ScPt2Sn (space group Cmcm) | r2SCAN meta-GGA | Sc 3d contribution to N(EF) in states per eV per Sc atom 0.30 | Pt 5d contribution to N(EF) in states per eV per Pt atom 0.19 | Sn 5s contribution to N(EF) in states per eV per Sn atom 0.048 | Sn 5p contribution to N(EF) in states per eV per Sn atom 0.31
In4AlAs4Sb (space group R3m) | PET-OMat-S (machine-learned potential) | lowest ω_opt(Γ) (< 0 if imaginary) 26.58 1/cm
Sc3P2S (space group Immm) | r2SCAN meta-GGA | energy width ΔE of the hyperbolic window 0.00 eV | mean imaginary dielectric constant ε₂ due to interband transitions at wavelengths of 800 to 2500 nm 1.6
niobium iron antimonide (NbFeSb) (space group F-43m) | Meep, on r2SCAN+rVV10 with the gap of HSE06 | WGP extinction ratio at 193 nm 24.0 dB | TM transmittance of the wire-grid polarizer at 193 nm 35 %
YPtTiTe5 (space group Cmc2_1) | r2SCAN+rVV10 | calculated density 7.40 g/cm3 | energy relative to competing phases 140 meV per atom | E_coh 4.33 eV/atom | density of states at the Fermi level 0.33 per eV per atom
KLi6BiO6 (space group R-3m), for T = 300 K | r2SCAN meta-GGA | lattice contribution to the thermal conductivity along a within one grain of size 100 nm 4.7 W m⁻¹ K⁻¹ | lattice thermal conductivity along the b axis within a single 100 nm grain 4.7 W m⁻¹ K⁻¹ | intragranular κ_lat along the c axis (grain size 100 nm) 5.4 W m⁻¹ K⁻¹
TaV4Fe5 (space group P4/mmm) | r2SCAN meta-GGA | absorption cross section per particle volume (C_abs/V) for a small sphere immersed in water, 400 to 700 nm 11 μm²/μm³ | absorption cross section per particle volume (C_abs/V) for a small sphere immersed in water, 700 to 1350 nm 5.5 μm²/μm³
Au (100) (Fm-3m) on a LiI (100) (Fm-3m) substrate, coincidence cell 2 | r2SCAN+rVV10 | shortest nearest-neighbor distance across the interface 2.94 angstrom | interfacial dipole 1.18 eV